compound, symmetry, functional, remark, result
Pd2RhIn3, P-3m1, hybrid DFT (HSE06), -, lowest Γ-point phonon frequency excluding acoustic modes (imaginary reported as negative) 70.57 cm⁻¹
Co5 Rh1, Cmmm, DFT (r2SCAN), -, density of states at the Fermi energy 0.76 per eV per atom
Sc3Cu4Zn2, C2/m, DFT (r2SCAN), -, stiffness coefficient c46 -16.0 GPa
Rb3BaCe2S6, C2/m, r²SCAN+rVV10, -, shear modulus 21.7 GPa; elastic modulus 55.1 GPa; Poisson's coefficient ν 0.27; ρ_calc 3.94 g/cc; bulk modulus 39.0 GPa; universal anisotropy index A^U 0.65
Fe1 La6 S14 Sn2, P3, r²SCAN and HSE06, -, static dielectric constant 18.3
TiAl₃(112)/GdAlO₃(001) stack, -, r²SCAN+rVV10, this method failed a lab check: work of separation, separation work 1.54 J/m^2
Ti2NbFe3, P4/mmm, DFT (r2SCAN), -, interband ε_2 at 0.5 eV 49; interband ε_2 at 0.75 eV 32; interband ε_2 at 1 eV 28; interband ε_2 at 1.25 eV 27; interband ε_2 at 1.5 eV 24; interband ε_2 at 2 eV 20
As2 Au1 Ca1 Hg1 Na1, P2₁/m, DFT (r2SCAN), -, average volume per atom 23.4 A^3/atom